Computed values

According to r2SCAN, Zn3SeS2 in Cc (at 600 K) has a κ_lat of 7.8 W/(m K), a phonon thermal conductivity of the isotopically pure crystal of 7.9 W/(m K), a lattice thermal conductivity κ_L for 100 nm grains of 3.9 W/(m K), a lattice component of thermal diffusivity of 4.0 mm²/s, an isochoric heat capacity Cv of 1.97 MJ/(m³ K) and an anharmonic phonon linewidth as a percentage of phonon frequency (weighted by heat capacity) of 3.6.
At the TASK level, trigonal KCu3O2 in P-3m1 shows a calculated minimum direct energy gap of 2.254 eV.
According to r2SCAN+rVV10 shifted to the HSE06 gap, Rb2MgTiS4 in I-4 has a zero-frequency electronic refractive index of 2.05, an electronic dielectric constant of 4.21, an index of refraction n for 589 nm light of 2.17, a Δn(λ → ∞) of 0.104, a Δn at 589 nm of 0.126 and an Abbe number (ν_d) of 11.
At the r2SCAN level, monoclinic ScSe2 in C2/m (for T = 300 K) shows a 50% quantile of the κ_L-weighted phonon frequency distribution of 51 1/cm and a 90% quantile of the κ_L-weighted phonon frequency distribution of 140 1/cm.
According to r2SCAN, the (2 1 0) surface of tetragonal ordered Mg0.2Cd0.8Te in I-4 has a surface IP of 5.64 eV.
At the r2SCAN, Reuss's bound at 300 K level, cubic Ni2GaO4 in Fd-3m shows a Reuss bulk modulus K_R at room temperature (r2SCAN) of 206.2 GPa.
At the r2SCAN level, hexagonal Ta4GaC3 in P63/mmc shows a resistivity ρ at 300 K of 33.0 micro-ohm cm.
At the r2SCAN+U level, tetragonal Ba2CoRhO6 in I4/mmm shows an absorption cross section per particle volume (C_abs/V) for a small sphere immersed in water, 400 to 700 nm of 17 μm²/μm³ and an absorption cross section per particle volume (C_abs/V) for a small sphere immersed in water, 700 to 1350 nm of 5.6 μm²/μm³.
According to r2SCAN, tetragonal AuCu in I41/amd has a wavenumber of the lowest-lying optical phonon at the Brillouin zone centre (negative if imaginary) of 97.35 1/cm.
According to G₀W₀@HSE06, tetragonal Na2ZnSnO4 in I-42m has a lowest direct QP gap from one-shot GW starting from HSE06 of 4.59 eV and a smallest vertical gap relative to the band gap E_g, both from HSE06-based G₀W₀ of 0.02 eV.
At the r2SCAN level, Co3Lu on a HfO2 substrate (remark: a learned potential made the glass; this method failed a lab check: effective work function on HfO₂) shows an effective work function of 3.608 eV.
According to N12-SX, CsLi2RhCl6 in R-3 (at 6 GPa) has a calculated band gap E_g of 3.85 eV.
According to r2SCAN+rVV10, monoclinic Ac5Np2S12 in C2/m has an E_hull of 134 meV atom⁻¹, a cohesive energy E_c of 5.68 eV/atom, a ρ of 5.90 g/cm^3 and a formation energy per atom including spin-orbit coupling of -2.206 eV/atom.
According to r2SCAN+U, clinopyroxene CaCoSi2O6 has a Δa/a_0 in percent at a ΔV/V_0 of 1% of 0.32, a percent change in lattice parameter b per 1% change in volume of 0.42 and a percent c-axis strain at 1% volumetric strain of 0.36.
According to a hydrogen-like model (on r2SCAN's band mass), Ta on Sn's site in rutile SnO2 in P42/mnm (remark: a hydrogen-like estimate) has an E_C − E_D (HSE06) of 0.02 eV and a deepest defect level from the nearest band edge (HSE06) of 0.02 eV.
At the r2SCAN+rVV10 with HSE06 band edges level, a W0.75Mo0.25S2/PtTeS heterobilayer (remark: this method failed a lab check: barrier for holes) shows a VBO (PtTeS relative to W0.75Mo0.25S2) of -0.466 eV.
At the r2SCAN level, cubic BaBiF7 in Pa-3 shows an rms atomic displacement of barium per Cartesian direction at 0 K of 0.040 angstrom, an rms atomic displacement of bismuth per Cartesian direction at 0 K of 0.031 angstrom and an rms atomic displacement of fluorine per Cartesian direction at 0 K of 0.067 angstrom.
At the SCAN+rVV10 level, black P (-1.5% uniaxial deformation along [100]) (remark: doubtful: the gap is so narrow that the bands may be crossed or inverted) shows a calculated minimum direct energy gap of 0.071 eV. In experiments on unstrained P (A17, Cmce), the band gap is 0.3 eV.
According to PBEsol, tetragonal CaAu2Sn7 in I4/mmm has a V/N of 25.6 Å3/atom.
According to r2SCAN, Tb3FeB7 in Cmcm (remark: 4f moments left out) has a volume scaling exponent of the magnetic moment of 3.93 and a B of 169 GPa.
According to r2SCAN shifted to the HSE06 gap, YAg2SbS4 in P2/m has a zero-frequency electronic refractive index of 3.33, an electronic dielectric constant of 11.1, an index of refraction n for 589 nm light of 4.42, a Δn(λ → ∞) of 0.305, a Δn at 589 nm of 0.602 and a direct absorption edge (α = 1 μm⁻¹) of 1.75 eV.
At the r2SCAN level, tetragonal Sc4Pd3Ag in P4/mmm shows a lightness in the CIE L*a*b* color space of 70, a CIE a* of 9, a b* coordinate in CIELAB colour space of 24 and a C* (CIELAB color) of 25.
At the r2SCAN level, monoclinic La4Ni2In3 in P2/m shows an absorption cross section per particle volume (C_abs/V) for a small sphere immersed in water, 400 to 700 nm of 17 μm²/μm³ and an absorption cross section per particle volume (C_abs/V) for a small sphere immersed in water, 700 to 1350 nm of 5.5 μm²/μm³.
At the r2SCAN level, Ba3Ca in Immm shows a worst-axis ρ_0λ of 185 ×10⁻¹⁶ Ω m².
At the PBEsol+SOC level, Fe2NiAl3 in P4/mmm shows a density of states within about 0.2 eV of the Fermi energy of 0.779 states/eV per atom, a maximum local spin moment of 0.467 μ_B and a highest atom-resolved orbital moment m_L in absolute value of 0.031 μ_B.
According to r2SCAN, ZrTiN2 in P4/mmm has a mean Bader charge on zirconium atoms of 2.09 e, a mean Bader charge on titanium atoms of 1.75 e and a mean Bader charge on nitrogen atoms of -1.92 e.
At the r2SCAN level, rhombohedral BaHgO2 in R-3m (for T = 300 K) shows an intragrain lattice thermal conductivity along a for a grain size of 100 nm of 3.4 W/(m K), a grain-interior phonon thermal conductivity parallel to b at 100 nm grain size of 3.4 W/(m K) and a lattice contribution to the thermal conductivity along c within one grain of size 100 nm of 5.9 W/(m K).
According to vdW-DF, neutral antisite Al on the Ag sublattice (Al_Ag) in trigonal Ti2AgAl3 in P3m1 (24 atoms per supercell) has a density of states within about 0.4 eV of the Fermi energy of 0.709 states/eV per atom.
At the PBEsol level, PtCuF4 in Immm (remark: without LO-TO splitting) shows a highest optical phonon frequency at Γ of 576 1/cm.
According to r2SCAN+rVV10, monoclinic C16H16I2O14Zn2 in C2 has a main component V_zz of the EFG tensor at I of 109 ×10²¹ V/m², a (V_xx − V_yy)/V_zz at the I site of 0.16, a magnitude of the I quadrupole coupling constant of 1809 MHz and a highest I NQR frequency of 540 MHz.
According to r2SCAN+U, cubic quadruple perovskite CaMn7O12 has a Re(ε) at 633 nm of 2.2 and an absorptive part ε_2 of the complex permittivity for 633 nm light of 2.6.
According to r2SCAN, monoclinic Ca8RhPt2 in Cm has a main component V_zz of the EFG tensor at Rh of -3.44 ×10²¹ V/m² and a (V_xx − V_yy)/V_zz at the Rh site of 0.95.